First-principles data

crystal, symmetry, case, theory, result
hexagonal BaLa2Si6, "P6/mmm, no. 191", -, r²SCAN, mean Bader charge (Ba) 1.11 e; mean Bader charge (La) 1.42 e; mean Bader charge (Si) -0.66 e
Zr2CuZn6, -, "(0001) thin film, approximately 11 Å thick, indexed in the unit cell of the ordered structure", HSE, density of states within about 0.2 eV of the Fermi level 0.648 states/eV per atom
monoclinic BaCuBSe3, "C2/m, no. 12", -, r²SCAN+rVV10, calculated band gap 0.95 eV
Ni4VO4(BO3), P2/m, -, HSE, Young's modulus in HSE06 216 GPa; shear modulus in HSE06 82 GPa; bulk modulus in HSE06 188 GPa; Young's modulus along the stiffest direction 281 GPa
rhombohedral Ni2ZrTiO6, "R3, no. 146", -, PBEsol+U, largest spin moment on one atom 1.799 μB
monoclinic NaLiZn2F8, "C2/m, no. 12", -, r²SCAN, energy above hull 46 meV/atom; cohesive energy 3.35 eV/atom; density 3.71 g/cm³
RbTlClF, P3m1, -, r²SCAN+rVV10, electron density of states mass 4.1 m_e; effective density of conduction states at 300 K 2.1e+20 per cm³; distance to the next conduction band 1.85 eV; hole mass 6.1 m_e; hole density of states mass 7.6 m_e; effective density of valence states at 300 K 5.3e+20 per cm³
hexagonal Zr3VC2N2, "P-6m2, no. 187", -, r²SCAN, density 6.834 g/cm³; mean distance to the nearest neighbour 2.225 Å; lattice constant a 3.159 Å; lattice constant c 10.59 Å; mean distance from the V site to its 6 nearest neighbours 2.118 Å